Hg36O35(O3) [C2] by DFT-HSE06 → unit cell volume (148 atoms) 2728 Å³
CsNaCdO2 [C2/m, no. 12] by AM05 → unit cell volume 395.4 Å³, number of formula units Z 4
Ba3AgBi2O9 [P-3m1, no. 164] by DFT-r2SCAN → unit cell volume 232.5 Å³, number of formula units Z 1, volume per atom 15.50 Å³
LaBiZnO4 [Pca21, no. 29] by r²SCAN+rVV10 → unit cell volume 857.9 Å³, number of formula units Z 8, volume per atom 15.32 Å³
ScPtCu [I4mm, no. 107] by TM → unit cell volume 94.04 Å³, number of formula units Z 2
Zr2TaC3 [Immm, no. 71] by PET-MAD-S 1.6 (machine-learned potential) → unit cell volume (Z = 2) 148.4 Å³, volume per atom 12.36 Å³
ZnPtO3 [R3c, no. 161] by r²SCAN+rVV10 → unit cell volume (hexagonal axes, 30 atoms) 314.4 Å³
cuprite Cu2O by rigid-ion Morse (force field) → unit cell volume 77.87 Å³, number of formula units Z 2
Al4N3P [P3m1, no. 156] by DFT-PBEsol → unit cell volume (Z = 1) 99.84 Å³
ordered GaP0.75As0.25 [Pmm2, no. 25] by GFN1-xTB (tight binding) → unit cell volume (8 atoms) 182.5 Å³
CaIr3Ga2 [P6/mmm, no. 191] by DFT-r2SCAN → unit cell volume 103.3 Å³, number of atoms in the cell 6, volume per atom 17.21 Å³
Zn2AsN3 [Cmc21, no. 36] by DFT-HSE06 → unit cell volume (24 atoms) 276.5 Å³, volume per atom 11.52 Å³
ScCuO2 [Cmcm, no. 63] by DFT-r2SCAN → unit cell volume 205.2 Å³, number of atoms in the cell 16
CsInGeTe4 [C2, no. 5] by r²SCAN+rVV10 → unit cell volume 558.6 Å³, number of atoms in the cell 14
MgBeSiO4 [R3, no. 146] by DFT-r2SCAN → unit cell volume (hexagonal axes) 1317 Å³, number of formula units Z 18
MnV2O5 [P-1, no. 2] by PBE+U → unit cell volume (16 atoms) 174.7 Å³